Compound & Symmetry & Theory & Remark & Result \\
\hline
cubic AsH$_{3}$ & P2$_{1}$3, no. 198 & r2SCAN+D4 & - & magnetic moment 0.00 μB per formula unit \\
tetragonal Rh$_{3}$IrAl$_{4}$ & I4/mmm, no. 139 & r²SCAN & - & total magnetic moment per formula unit 0.00 Bohr magnetons \\
triclinic K$_{6}$CoGe$_{2}$O$_{8}$ & P$\bar{1}$, no. 2 & r²SCAN & another spin order may be lower & total magnetic moment 2.99 μB per formula unit \\
trigonal Cs$_{2}$Sc$_{2}$Te$_{3}$S & P3m1, no. 156 & r2SCAN+rVV10 & - & net moment per formula unit 0.00 μB \\
cubic Ag$_{3}$NbTe$_{4}$ & P$\bar{4}$3m, no. 215 & r2SCAN+rVV10 & - & total magnetic moment per formula unit 0.00 Bohr magnetons \\
CdTe4 & P3121 & r2SCAN+rVV10 & - & total magnetic moment 0.00 μB per formula unit \\
γ′-Cu$_{3}$Al & - & r²SCAN & - & magnetic moment per formula unit 0.00 μB \\
monoclinic La$_{3}$NiPd & C2/m, no. 12 & r2SCAN+rVV10 & the magnetic order is undecided & magnetic moment 0.7 μB/formula unit \\
hexagonal ErPt$_{5}$ & P6/mmm, no. 191 & HSE & other calculations of this phase find no net moment & net magnetic moment 2.90 μB/formula unit \\
cubic Fe$_{7}$Co$_{24}$Sb & Pm$\bar{3}$m, no. 221 & r²SCAN & - & magnetic moment 61.73 μB per formula unit \\
monoclinic FeNi$_{6}$Pt$_{2}$ & C2/m, no. 12 & r²SCAN & - & magnetic moment 8.35 μB/formula unit \\
tetragonal Hf$_{17}$Te$_{18}$ & P4mm, no. 99 & r2SCAN+D3 & - & total magnetic moment 0.00 μB per formula unit \\
tetragonal Fe$_{8}$Ga & I4/mmm, no. 139 & r²SCAN & - & net moment per formula unit 20.89 μB \\
hexagonal Laves phase TaFe$_{2}$ & - & optB88-vdW & - & magnetic moment 0.4 μB per formula unit \\
orthorhombic CoCu$_{2}$Pt$_{2}$Pd$_{4}$ & Imm2, no. 44 & LDA & another spin order may be lower & magnetic moment per formula unit 2.98 μB \\
monoclinic SrB$_{2}$O$_{3}$(OH)$_{2}$ & P2/c, no. 13 & r2SCAN+rVV10 & - & total spin moment 0.00 μB per formula unit \\